Computed values

compound; space group; system; functional; result
B20 OsSi; -; -; DFT-r2SCAN; "heat capacity Cv at 50 K 8.2 J/(mol K); heat capacity Cv at 100 K 21.6 J/(mol K); heat capacity Cv at 200 K 36.8 J/(mol K); heat capacity Cv at 298 K 43.0 J/(mol K); heat capacity Cv at 600 K 48.0 J/(mol K); heat capacity Cv at 1000 K 49.2 J/(mol K)"
Li-V-Pt compound LiVPt₆; P4/mmm; -; DFT-r2SCAN; "energy above the ground-state hull 0.0 meV per atom; cohesive energy per atom 5.55 eV per atom; D(EF) 0.84 per eV per atom; bare electronic specific heat coefficient γ 15.76 mJ/(mol K²); D_calc 17.68 g/cm³; energy of formation including the spin-orbit interaction -0.497 eV per atom"
C₃₂H₂₂CuN₈O₄S₄; P1; at 4 GPa; PBEsol+DMFT; Sommerfeld coefficient γ 32.59 mJ/(mol K²)
nickel aluminum boride (Ni₆Al₂B); Fm3̄m; -; r²SCAN, quasi-harmonic to first order, at constant pressure, with the electrons' part, if any; heat capacity at constant pressure at 300 K (r2SCAN) 198.0 J/(mol K)
MgO₈P₂SnSr; P1̄; -; DFT-r2SCAN; "vibrational contribution to the entropy at 50 K 27 J/(mol K); vibrational contribution to the entropy at 100 K 82 J/(mol K); vibrational contribution to the entropy at 200 K 181 J/(mol K); vibrational contribution to the entropy at 298 K 261 J/(mol K); vibrational contribution to the entropy at 600 K 441 J/(mol K); vibrational contribution to the entropy at 1000 K 593 J/(mol K)"
BaNi2P3; Cmcm; -; DFT-r2SCAN; "energy above the ground-state hull 0.0 meV per atom; cohesive energy per atom 4.41 eV per atom; D(EF) 0.30 per eV per atom; bare electronic specific heat coefficient γ 4.26 mJ/(mol K²); D_calc 4.96 g/cm³"
Rh-Ni compound RhNi₃; -; (100) slab, about 8 Å thick ({0001} on the underlying hexagonal axes); PBEsol+DMFT; Sommerfeld coefficient γ 58.44 mJ/(mol K²)
Sc₃Se₂Te₂; C2/m; -; r²SCAN+rVV10; "energy above the ground-state hull 15 meV per atom; cohesive energy per atom 5.00 eV per atom; D(EF) 0.32 per eV per atom; bare electronic specific heat coefficient γ 5.39 mJ/(mol K²); D_calc 5.19 g/cm³; energy of formation including the spin-orbit interaction -1.697 eV per atom"